{"compound": "Nd3Te4", "space_group": "I-43d", "method": "DFT (r2SCAN)", "cell volume V (Z = 4) [Å³]": 875.0, "volume per atom [Å³]": 31.25}
{"compound": "Al2 Fe1 Hf2 Ir2 Mg1", "space_group": "P4̄m2, tetragonal", "method": "DFT (r2SCAN)", "unit cell volume (Z = 1) [Å³]": 125.9}
{"compound": "Ba1 Li2 O7 Pa2", "space_group": "I4/mmm, tetragonal", "method": "DFT (r2SCAN)", "conventional cell volume [Å³]": 359.8, "number of formula units Z": 2}
{"compound": "Cd1 Hg2 Li4 Pd1", "space_group": "R3m, rhombohedral", "method": "DFT (r2SCAN)", "conventional cell volume (hexagonal axes, Z = 3) [Å³]": 402.7}
{"compound": "hexagonal yttrium disilicide", "method": "DFT (PBE)", "unit-cell volume (Z = 1) [Å³]": 57.26, "volume per atom [Å³]": 19.09}
{"compound": "Au1 Br6 Cs2 Fe1", "space_group": "I4/mmm, tetragonal", "method": "r2SCAN+rVV10", "unit cell volume (20 atoms) [Å³]": 619.8, "volume per atom [Å³]": 30.99}
{"compound": "MnFeCo2Ni6", "space_group": "Pm", "method": "hybrid DFT (HSE06)", "remark": "doubtful: the cell isn't fully relaxed", "unit cell volume (Z = 1) [Å³]": 120.1}
{"compound": "La3 O1 Te2", "space_group": "C2/m, monoclinic", "method": "BEEF-vdW", "volume of the conventional unit cell (12 atoms) [Å³]": 336.5}